Compound  Symmetry  Theory  L*  CIELAB a*  b* value  CIELAB chroma C*
SnSr4Si3  Pmm2, no. 25  r²SCAN  70  -5  1  5